Simulation summary

With r2SCAN, we obtain for BCaFrO3 [P213] (remark: without LO-TO splitting) a highest Γ-point phonon frequency of 1245 1/cm.
With HSEsol, we obtain for Ca2Ni2Zn [Immm] (remark: without LO-TO splitting) a highest Γ-point phonon frequency of 216 1/cm.
Calculations on CsH [R3m] with r2SCAN (remark: without LO-TO splitting) yield a highest Γ-point phonon frequency of 727 1/cm.
With r²SCANh, we obtain for NbO4Sb [Pc] (remark: without LO-TO splitting) a highest Γ-point phonon frequency of 799 1/cm.
With r2SCAN, we obtain for Ni2PdS4 [Cmmm] (remark: without LO-TO splitting) a highest Γ-point phonon frequency of 332 1/cm.
Calculations on Mo3Pd2V3 [R32] with PBEsol (remark: without LO-TO splitting) yield a highest Γ-point phonon frequency of 279 1/cm.
Calculations on ScOBr [Pmmn] with r²SCAN+rVV10 (remark: without LO-TO splitting) yield a highest Γ-point phonon frequency of 583 1/cm.
With SevenNet-0 (machine-learned potential), we obtain for Ga5IrU [P4/mmm] (+1% uniaxial strain along [100]) (remark: without LO-TO splitting) a highest Γ-point phonon frequency of 218 1/cm.
Calculations on C6H12MnN8O4 [P-1] with r²SCAN+rVV10 (remark: without LO-TO splitting) yield a highest Γ-point phonon frequency of 3294 1/cm.
Calculations on InS3Si [P-31m] (-1% biaxial strain in the (0001) plane) with LDA (remark: without LO-TO splitting) yield a highest Γ-point phonon frequency of 575 1/cm.
Calculations on ordered Zn0.75Hg0.25Se [Pmm2] with SevenNet-l3i5 (machine-learned potential) (remark: without LO-TO splitting) yield a highest Γ-point phonon frequency of 201 1/cm.
With MACE-MPA-0 (machine-learned potential), we obtain for Zr3NiGe2Si2 [Pmm2] (remark: without LO-TO splitting) a highest Γ-point phonon frequency of 294 1/cm.